| Compound | Symmetry | Case | Functional | Remark | Result | measured |
|---|---|---|---|---|---|---|
| pyrochlore Hf$_{2}$Y$_{2}$O$_{7}$ | Fd-3m | - | r2SCAN | - | average QTAIM atomic volume of Y 12.7 Å3; average QTAIM atomic volume of Hf 9.9 Å3; average QTAIM atomic volume of O 14.0 Å3 | - |
| tetragonal In$_{8}$ZnMg$_{2}$ | P4/mmm | - | r2SCAN | - | modulus of rigidity (G) 7.2 GPa; elastic modulus 20.4 GPa; ν 0.42; calculated density 6.45 g cm⁻³; bulk modulus −V(∂P/∂V) 45.1 GPa; Ranganathan–Ostoja-Starzewski anisotropy index 1.9 | - |
| hexagonal SnHoLi | P6$_{3}$mc | - | r2SCAN | - | bulk modulus K 58 GPa | - |
| NaHgMnCl5 | C2/c | - | r²SCAN+U+rVV10 | - | enthalpy of formation -1.35 eV atom⁻¹ | - |
| monoclinic ZrGaBr$_{7}$ | Pc | - | r²SCAN+rVV10 | - | Zr NQCC (absolute value) 20.9 MHz; Zr NQR frequency ν$_{NQR}$ (highest line) 6.01 MHz | - |
| cubic Os$_{4}$BaSb$_{12}$ | Im-3 | - | r2SCAN | - | Fermi-level density of states 0.75 per eV per atom | - |
| monoclinic MoGdO$_{4}$F | P2$_{1}$/c | at T = 600 K | r2SCAN | - | 50% quantile of the κ$_{L}$-weighted phonon frequency distribution for a 100 nm grain size 53 cm⁻¹; 90% quantile of the κ$_{L}$-weighted phonon frequency distribution for a 100 nm grain size 788 cm⁻¹ | - |
| Y2ThRu6 | R-3m | - | r2SCAN | - | modulus of rigidity (G) 29 GPa; elastic modulus 81 GPa | - |
| orthorhombic Fe$_{2}$OF$_{3}$ | Cmcm | - | r²SCAN+U | - | average Bader charge of Fe 1.80 e; average Bader charge of O -1.24 e; average Bader charge of F -0.79 e | - |
| ilmenite-type ZnGeO$_{3}$ | R-3 | - | DD-r²SCANH with spin-orbit coupling | - | computed E$_{gap}$ 5.69 eV | - |
| PbZrO$_{3}$(100) grown on tetragonal PbTiO$_{3}$(100) | - | - | r²SCAN+rVV10 with HSE06 band edges | - | valence band lineup (PbZrO$_{3}$ measured from PbTiO$_{3}$) 0.0859 eV; conduction band lineup (PbZrO$_{3}$ measured from PbTiO$_{3}$) 0.762 eV | - |
| L12 Ni$_{3}$Fe | - | dilute Zr impurity | r2SCAN | it replaces Fe | heat of solution ΔH$_{sol}$ at the solubility limit 0.98 eV; volume change 8.9 Å³ per solute atom | - |
| monoclinic YLa$_{2}$SrSe$_{4}$ | P2/m | - | r²SCAN+rVV10 | metallic, and in good metals electrons carry most of the heat | B/G 1.83; longitudinal wave velocity 4.54 km/s; transverse elastic wave velocity v$_{t}$ 2.55 km/s; mean sound velocity v$_{m}$ 2.84 km/s; Debye temperature (Θ$_{D}$) 281 K; minimum lattice thermal conductivity 0.59 W/(m K) | - |
| ZrPd4Pt | Cmmm | - | r2SCAN | - | average volume per atom 15.8 Å3/atom | - |
| Ca4P2BrCl | I-4 | - | HSE06 | - | computed minimum direct band gap 2.292 eV | - |
| P4mm PbTiO3(100) on Fd-3m ZnAl2O4(100) | - | - | r²SCAN+rVV10 with HSE06 band edges | - | valence band lineup (PbTiO$_{3}$ measured from ZnAl$_{2}$O$_{4}$) 1.55 eV; conduction band lineup (PbTiO$_{3}$ measured from ZnAl$_{2}$O$_{4}$) -1.63 eV | - |
| cubic AlPtTa | F-43m | - | r2SCAN | - | ∂E$_{g}$/∂p -4.2 meV/GPa; computed volumetric deformation potential of the energy gap 0.80 eV; computed volume deformation potential of the minimum direct band gap 0.80 eV; bulk modulus −V(∂P/∂V) 190 GPa | - |
| monoclinic TiNa$_{2}$OS$_{2}$ | P2$_{1}$/c | - | r2SCAN | - | O NQCC (absolute value) 0.491 MHz; O NQR frequency ν$_{NQR}$ (highest line) 0.131 MHz | - |
| monoclinic MoHf$_{3}$B$_{4}$ | Pm | - | r2SCAN | - | L* (CIELAB colour) 75; CIE a* -1; color parameter b* 2; chroma in the CIE L*a*b* colour space 2 | - |
| IrSb2 | Fm-3m | - | MS0 | - | average volume per atom 21.9 Å3/atom | - |
| orthorhombic InZrSc | Cmcm | - | HSE06 | - | computed E$_{gap}$ 0.00 eV | - |
| stillwellite-type BaBAsO$_{5}$ | - | (As_B + B_As) defect complex, charge: 0 | r2SCAN | - | site-exchange energy for two neighboring atoms 2.65 eV | - |
| monoclinic Au$_{4}$Ag$_{2}$Ba$_{3}$ | C2/m | - | r2SCAN | - | unscreened plasma frequency 3.64 eV; √⟨v_F²⟩ 7.05 ×10⁵ m/s; electrical resistivity times electron MFP 27.0 ×10⁻¹⁶ Ω m²; ω$_{p}$,min 2.82 eV; largest principal plasma frequency 4.08 eV; ρλ product along the best axis 22.0 ×10⁻¹⁶ Ω m² | - |
| hexagonal Ni$_{3}$Sb | P6$_{3}$/mmc | - | RPA@r²SCAN | - | enthalpy of formation -0.13 eV atom⁻¹ | Ni3Sb (δ, Pmmn): formation enthalpy -75.3 kJ/mol |